First-principles data

When a NiAs-type CrTe(0001) slab (top layer a half layer of Te, then Cr) is calculated with r2SCAN, the mean tensile surface stress (τ11 + τ22)/2 is 0.5 N/m. When Sc₅Bi₃ (No. 193) is calculated with r2SCAN, the net spin moment is 0.19 Bohr magnetons per atom.